Simulation summary

ordered Ga$_{0.875}$Al$_{0.125}$P in F-43m, #216 by r2SCAN -> mean Bader atomic volume of gallium 14.8 Å^3, mean Bader atomic volume of aluminum 6.2 Å^3, mean Bader atomic volume of phosphorus 26.9 Å^3
La$_{2}$ScRh$_{3}$Sb$_{4}$ in P-4m2, #115 by r2SCAN -> mean Bader atomic volume of lanthanum 23.3 Å^3, mean Bader atomic volume of scandium 12.3 Å^3, mean Bader atomic volume of rhodium 22.6 Å^3, mean Bader atomic volume of antimony 25.9 Å^3
ordered CdTe$_{0.75}$S$_{0.25}$ in Pmn2$_{1}$, #31 by r2SCAN+rVV10 -> mean Bader atomic volume of cadmium 23.4 Å^3, mean Bader atomic volume of tellurium 43.8 Å^3, mean Bader atomic volume of sulfur 30.6 Å^3
Ba$_{4}$Se$_{3}$ in R-3m, #166 by r2SCAN+rVV10 -> mean Bader atomic volume of barium 35.5 Å^3, mean Bader atomic volume of selenium 43.6 Å^3
LaNiSb in I4$_{1}$md, #109 by r2SCAN -> mean Bader atomic volume of lanthanum 23.1 Å^3, mean Bader atomic volume of nickel 19.0 Å^3, mean Bader atomic volume of antimony 29.6 Å^3
Am$_{3}$CmZr$_{4}$O$_{14}$ in R-3m, #166 by r2SCAN -> mean Bader atomic volume of americium 17.6 Å^3, average Bader volume of Cm 17.1 Å^3, mean Bader atomic volume of zirconium 10.1 Å^3, mean Bader atomic volume of oxygen 13.8 Å^3
SiCH₂Cl₃ in P2₁/c by r2SCAN+rVV10 -> mean Bader atomic volume of silicon 4.5 Å^3, mean Bader atomic volume of carbon 12.0 Å^3, mean Bader atomic volume of hydrogen 7.3 Å^3, mean Bader atomic volume of chlorine 33.0 Å^3
Na$_{2}$Al$_{2}$SnS$_{6}$ in C2/m, #12 by r2SCAN -> mean Bader atomic volume of sodium 9.5 Å^3, mean Bader atomic volume of aluminum 4.7 Å^3, mean Bader atomic volume of tin 14.0 Å^3, mean Bader atomic volume of sulfur 30.1 Å^3
Rb$_{2}$O$_{2}$ in Immm, #71 by r2SCAN -> mean Bader atomic volume of rubidium 26.2 Å^3, mean Bader atomic volume of oxygen 16.5 Å^3
Mg$_{3}$Pt$_{2}$Sn$_{2}$ in P6$_{3}$/mmc, #194 by r2SCAN -> mean Bader atomic volume of magnesium 6.5 Å^3, mean Bader atomic volume of platinum 35.5 Å^3, mean Bader atomic volume of tin 24.9 Å^3
CsLi$_{2}$AcBi$_{2}$ in P-3m1, #164 by r2SCAN+rVV10 -> mean Bader atomic volume of cesium 44.8 Å^3, mean Bader atomic volume of lithium 4.6 Å^3, mean Bader atomic volume of actinium 29.6 Å^3, mean Bader atomic volume of bismuth 62.8 Å^3
SrNi$_{2}$AsN in Cmcm, #63 by r2SCAN -> mean Bader atomic volume of strontium 15.8 Å^3, mean Bader atomic volume of nickel 12.5 Å^3, mean Bader atomic volume of arsenic 20.1 Å^3, mean Bader atomic volume of nitrogen 13.0 Å^3
Sr$_{2}$MgRh$_{3}$As$_{4}$ in P-4m2, #115 by r2SCAN -> mean Bader atomic volume of strontium 18.0 Å^3, mean Bader atomic volume of magnesium 6.2 Å^3, mean Bader atomic volume of rhodium 20.8 Å^3, mean Bader atomic volume of arsenic 23.0 Å^3
Li$_{2}$NpCl$_{6}$ in P4$_{2}$/mnm, #136 by r2SCAN+U -> mean Bader atomic volume of lithium 3.8 Å^3, mean Bader atomic volume of neptunium 18.4 Å^3, mean Bader atomic volume of chlorine 32.1 Å^3
Ag$_{7}$Au$_{2}$ in P-31m, #162 by r2SCAN -> mean Bader atomic volume of silver 16.8 Å^3, mean Bader atomic volume of gold 19.3 Å^3
Hf$_{2}$Pt$_{9}$In in P4/mmm, #123 by r2SCAN -> mean Bader atomic volume of hafnium 11.3 Å^3, mean Bader atomic volume of platinum 17.5 Å^3, mean Bader atomic volume of indium 13.1 Å^3
CrSnSbO$_{6}$ in P4$_{2}$nm, #102 by r2SCAN+U -> mean Bader atomic volume of chromium 7.8 Å^3, mean Bader atomic volume of tin 9.7 Å^3, mean Bader atomic volume of antimony 8.9 Å^3, mean Bader atomic volume of oxygen 12.4 Å^3
BaAgMnCl6 in P-31c by r2SCAN+U+rVV10 -> mean Bader atomic volume of silver 18.4 Å^3, mean Bader atomic volume of barium 27.8 Å^3, mean Bader atomic volume of manganese 10.3 Å^3, mean Bader atomic volume of chlorine 29.1 Å^3
YMg$_{3}$Cu$_{8}$ in R3m, #160 by r2SCAN -> mean Bader atomic volume of yttrium 15.2 Å^3, mean Bader atomic volume of magnesium 6.4 Å^3, mean Bader atomic volume of copper 17.8 Å^3
Pd$_{3}$Pt$_{3}$In$_{2}$ in Pmmm, #47 by r2SCAN -> mean Bader atomic volume of palladium 15.6 Å^3, mean Bader atomic volume of platinum 18.2 Å^3, mean Bader atomic volume of indium 13.6 Å^3
LaHfTaO$_{6}$ in P-31c, #163 by r2SCAN -> mean Bader atomic volume of lanthanum 19.4 Å^3, mean Bader atomic volume of hafnium 9.9 Å^3, mean Bader atomic volume of tantalum 9.0 Å^3, mean Bader atomic volume of oxygen 15.1 Å^3
Rb$_{2}$CdI$_{2}$Cl$_{2}$ in Ama2, #40 by r2SCAN+rVV10 -> mean Bader atomic volume of rubidium 29.2 Å^3, mean Bader atomic volume of cadmium 20.8 Å^3, mean Bader atomic volume of iodine 53.2 Å^3, mean Bader atomic volume of chlorine 35.1 Å^3
TiNb$_{2}$Rh in P4mm, #99 by r2SCAN -> mean Bader atomic volume of titanium 11.0 Å^3, mean Bader atomic volume of niobium 17.1 Å^3, mean Bader atomic volume of rhodium 20.6 Å^3
Ag2ZnGa3 in Pmm2 by r2SCAN -> mean Bader atomic volume of silver 18.4 Å^3, mean Bader atomic volume of zinc 14.3 Å^3, mean Bader atomic volume of gallium 17.7 Å^3
Sc$_{3}$Co in Pnma, #62 by r2SCAN -> mean Bader atomic volume of scandium 16.4 Å^3, mean Bader atomic volume of cobalt 32.1 Å^3
NaInPaBr$_{6}$ in P-31c, #163 by r2SCAN+rVV10 -> mean Bader atomic volume of sodium 9.5 Å^3, mean Bader atomic volume of indium 31.1 Å^3, mean Bader atomic volume of protactinium 20.9 Å^3, mean Bader atomic volume of bromine 42.2 Å^3
Ca$_{3}$CuGa$_{3}$ in C2/m, #12 by r2SCAN -> mean Bader atomic volume of calcium 15.5 Å^3, mean Bader atomic volume of copper 21.5 Å^3, mean Bader atomic volume of gallium 31.7 Å^3
Ti$_{5}$AlSb$_{2}$ in I4/mcm, #140 by r2SCAN -> mean Bader atomic volume of titanium 13.0 Å^3, mean Bader atomic volume of aluminum 20.7 Å^3, mean Bader atomic volume of antimony 28.5 Å^3
GdThAu$_{2}$ in Pmn2$_{1}$, #31 by r2SCAN -> mean Bader atomic volume of gadolinium 18.8 Å^3, mean Bader atomic volume of thorium 24.4 Å^3, mean Bader atomic volume of gold 29.2 Å^3
BaPd$_{3}$Ga in Cm, #8 by r2SCAN -> mean Bader atomic volume of barium 24.4 Å^3, mean Bader atomic volume of palladium 21.1 Å^3, mean Bader atomic volume of gallium 15.0 Å^3
SrCa2Pd2Pt7 in R-3m by r2SCAN -> mean Bader atomic volume of strontium 17.2 Å^3, mean Bader atomic volume of calcium 12.6 Å^3, mean Bader atomic volume of palladium 17.3 Å^3, mean Bader atomic volume of platinum 20.8 Å^3
RbVO$_{2}$(SO$_{4}$)·3H$_{2}$O in P2$_{1}$, #4 by r2SCAN -> mean Bader atomic volume of rubidium 25.1 Å^3, mean Bader atomic volume of vanadium 6.7 Å^3, mean Bader atomic volume of hydrogen 1.9 Å^3, mean Bader atomic volume of sulfur 3.5 Å^3, mean Bader atomic volume of oxygen 16.3 Å^3